Calculated properties

When Au3TaSSe3 in R3m is calculated with LDA, the volume of the unit cell (hexagonal axes) is 617.9 Å³, the number of atoms in the cell is 24 and the volume per atom is 25.74 Å³. When Cs2PaNpSe4 in P2/m, No. 10 is calculated with r2SCAN+rVV10, the volume of the unit cell is 263.7 Å³, the number of atoms in the cell is 8 and the volume per atom is 32.96 Å³. When Cs2Cd3F8 in C2/m, No. 12 is calculated with r2SCAN, the volume of the unit cell (Z = 2) is 545.5 Å³ and the volume per atom is 20.98 Å³. When NaBaSrO6I in F-43m is calculated with MACE-MPA-0 (machine-learned potential), the volume of the unit cell (40 atoms) is 581.9 Å³. We ran LAK on hexagonal diamond Si in P63/mmc, No. 194 and found that its volume of the unit cell is 81.48 Å³ and its number of atoms in the cell is 4. When GdRh2Si2 in I4/mmm, No. 139 is calculated with BLYP, the volume of the unit cell (Z = 2) is 174.8 Å³ and the volume per atom is 17.48 Å³. When In3SbAs2 in Imm2 is calculated with LDA, the volume of the unit cell (Z = 2) is 357.2 Å³ and the volume per atom is 29.76 Å³. We ran PBE on Na6SiTe in P-6m2, No. 187 and found that its volume of the unit cell (Z = 1) is 234.3 Å³. When Sc2ZrO in Cmmm, No. 65 is calculated with PBEsol, the volume of the unit cell is 136.1 Å³ and the number of formula units Z is 2. We ran r2SCAN on Ag2ZnTiTe4 in I-4, No. 82 and found that its volume of the unit cell (16 atoms) is 493.0 Å³ and its volume per atom is 30.81 Å³. We ran r2SCAN+rVV10 on Cs4Zr5O12 in P63/mmc, No. 194 and found that its volume of the unit cell is 716.9 Å³ and its number of atoms in the cell is 42. We ran r2SCAN+D3 on CsTbCdSe3 in Cmcm, No. 63 and found that its volume of the unit cell (Z = 4) is 749.8 Å³. We ran r2SCAN+SOC on Cs2ZrF6 in P-3m1, No. 164 and found that its volume of the unit cell (Z = 1) is 176.6 Å³. When ZrSe2 in P21/m, No. 11 is calculated with HSE06, the volume of the unit cell is 139.7 Å³ and the number of atoms in the cell is 6. We ran PBE on TiWO5 in Pmn21 and found that its volume of the unit cell (Z = 2) is 189.5 Å³. When Cd3Cr9TeS15 in P1, No. 1 is calculated with r2SCAN, the volume of the unit cell is 548.5 Å³ and the number of atoms in the cell is 28. We ran PBEsol on cubic perovskite SrFeO3 in Pm-3m, No. 221 and found that its volume of the unit cell is 54.20 Å³, its number of formula units Z is 1 and its volume per atom is 10.84 Å³. We ran PBEsol on YBiO3 in R-3, No. 148 and found that its volume of the unit cell (hexagonal axes, 30 atoms) is 456.2 Å³. We ran GFN1-xTB (tight binding) on Co7NiSi8 in R3 and found that its volume of the unit cell (hexagonal axes, 48 atoms) is 556.2 Å³. We ran PBEsol on PdIn2SnBi in P3m1, No. 156 and found that its volume of the unit cell is 127.4 Å³ and its number of atoms in the cell is 5. When cubic PbTiO3 is calculated with TPSS, the volume of the unit cell (5 atoms) is 61.16 Å³ and the volume per atom is 12.23 Å³. We ran PBEsol on Al4GeO4 in Cmc21, No. 36 and found that its volume of the unit cell (36 atoms) is 563.3 Å³. We ran PET-MAD-S 1.6 (machine-learned potential) on SnZnSeTe in P3m1, No. 156 and found that its volume of the unit cell is 132.5 Å³ and its number of atoms in the cell is 4. When AgInTe2O8 in C2/m, No. 12 is calculated with r2SCAN+SOC, the volume of the unit cell is 383.9 Å³ and the number of atoms in the cell is 24. We ran r2SCAN+rVV10 on InSiS in P-3m1, No. 164 and found that its volume of the unit cell (Z = 6) is 436.1 Å³. When In2CuCrS4 in Amm2 is calculated with PBEsol, the volume of the unit cell is 350.4 Å³ and the number of atoms in the cell is 16. We ran r2SCAN on Ba6Ga10Al2O23(O2) in C2, No. 5 and found that its volume of the unit cell (Z = 2) is 1333 Å³. We ran PBEsol on IrAg2Ni in I4/mmm and found that its volume of the unit cell (8 atoms) is 115.4 Å³. We ran r2SCAN on InAlSbAs in R3m, No. 160 and found that its volume of the unit cell (hexagonal axes) is 694.3 Å³ and its number of formula units Z is 6. When YAlO3 in Pnma is calculated with r2SCAN, the volume of the unit cell is 203.6 Å³ and the number of formula units Z is 4. We ran LDA on NbSnS2Se2 in P-6m2, No. 187 and found that its volume of the unit cell (Z = 1) is 123.0 Å³. When NbSiC2 in P3m1, No. 156 is calculated with MACE-MPA-0 (machine-learned potential), the volume of the unit cell is 50.34 Å³, the number of formula units Z is 1 and the volume per atom is 12.59 Å³.